{"formula": "SnBr₄", "sg": "P4̄3m", "xc": "rev-vdW-DF2", "volume of the conventional unit cell (5 atoms) [Å³]": 182.6}
{"formula": "SrSi(PO₄)₂", "sg": "C2/m", "xc": "r2SCAN", "volume of the conventional unit cell (24 atoms) [Å³]": 280.1}
{"formula": "SrCaB4C4", "sg": "I422", "xc": "r2SCAN+rVV10", "volume of the conventional unit cell [Å³]": 224.1, "number of formula units Z": 2, "volume per atom [Å³]": 11.21}
{"formula": "ScAl(BO₃)₂", "sg": "R3̄", "xc": "r2SCAN", "volume of the conventional unit cell (hexagonal axes, 30 atoms) [Å³]": 267.6}
{"formula": "Pt₂B", "sg": "P6₃/mmc", "xc": "rev-vdW-DF2", "volume of the conventional unit cell (Z = 2) [Å³]": 77.10}
{"formula": "CaPbCdO2ICl", "sg": "Cm", "xc": "r2SCAN+rVV10", "volume of the conventional unit cell [Å³]": 318.0, "number of atoms in the cell": 14}
{"formula": "Nb3Cd2N", "sg": "P4132", "xc": "r2SCAN", "volume of the conventional unit cell (24 atoms) [Å³]": 377.8}
{"formula": "FeAl₆", "sg": "Cmcm", "xc": "r2SCAN", "volume of the conventional unit cell (28 atoms) [Å³]": 410.5}